We ran PBEsol on a dilute Cu solute in TaVB2 (space group Cmcm) and found that its enthalpy of solution of Cu is 2.07 eV, its dissolution energy of copper at saturation is 2.07 eV, its relaxation volume of the Cu solute is 7.9 Å^3 and its ΔH_sol(saturation) − ΔH_sol(elemental reference) is 0.00 eV.
When dilute-limit Cu incorporation in hexagonal TaRu7 (space group P-6m2, no. 187) is calculated with r²SCAN, the enthalpy of solution of Cu is 0.40 eV, the dissolution energy of copper at saturation is 0.40 eV, the relaxation volume of the Cu solute is -1.5 Å^3 and the ΔH_sol(saturation) − ΔH_sol(elemental reference) is 0.00 eV.
When dilute-limit Cu incorporation in tetragonal MgZr3N4 (space group I4/mmm, no. 139) is calculated with r²SCAN, the enthalpy of solution of Cu is 1.38 eV, the dissolution energy of copper at saturation is 1.38 eV, the relaxation volume of the Cu solute is 1.0 Å^3 and the ΔH_sol(saturation) − ΔH_sol(elemental reference) is 0.00 eV.
We ran r²SCAN on dilute-limit Cu incorporation in tetragonal Ti3Co2 (space group P4/mmm, no. 123) and found that its enthalpy of solution of Cu is -0.02 eV, its dissolution energy of copper at saturation is 0.33 eV, its relaxation volume of the Cu solute is 2.5 Å^3 and its ΔH_sol(saturation) − ΔH_sol(elemental reference) is 0.35 eV.